1. Ba2Ca2Cu3HgO8 (P4/mmm, no. 123): r²SCAN+U largest spin magnetic moment in an atom-centered sphere 0.55 μB